HSE06 run on CoSnSb (space group Pmn2_1) finished: size of the largest magnetic moment inside any cobalt atomic sphere = 1.34 Bohr magnetons
HSE06 run on Pb2CrF6 (space group P-1) finished: size of the largest magnetic moment inside any chromium atomic sphere = 3.10 Bohr magnetons
HSE06 run on Rb2UTa3O12 (space group R-3m) finished: size of the largest magnetic moment inside any oxygen atomic sphere = 0.13 Bohr magnetons
HSE06 run on TaNb2Se4 (space group C2/m) finished: size of the largest magnetic moment inside any tantalum atomic sphere = 0.72 Bohr magnetons
HSE06 run on BaCuPo2O7 (space group Ama2) finished: size of the largest magnetic moment inside any copper atomic sphere = 0.73 Bohr magnetons
HSE06 run on HfTiI6 (space group C2/m) finished: size of the largest magnetic moment inside any titanium atomic sphere = 1.49 Bohr magnetons
HSE06 run on MnGeTeO6 (space group P-31c) finished: size of the largest magnetic moment inside any manganese atomic sphere = 4.36 Bohr magnetons
HSE06 run on RbFeTc2O8 (space group P-3m1) finished: size of the largest magnetic moment inside any iron atomic sphere = 3.56 Bohr magnetons, size of the largest magnetic moment inside any technetium atomic sphere = 0.22 Bohr magnetons
HSE06 run on Mn(AsF6)2 (space group P-1) finished: size of the largest magnetic moment inside any manganese atomic sphere = 4.30 Bohr magnetons
HSE06 run on K3Mg2VF9 (space group P-3m1) finished: size of the largest magnetic moment inside any vanadium atomic sphere = 2.27 Bohr magnetons
HSE06 run on Li6Co2O7 (space group P-1) finished: size of the largest magnetic moment inside any cobalt atomic sphere = 0.96 Bohr magnetons
HSE06 run on Sb3PoO9 (space group Cmcm) finished: size of the largest magnetic moment inside any polonium atomic sphere = 0.19 Bohr magnetons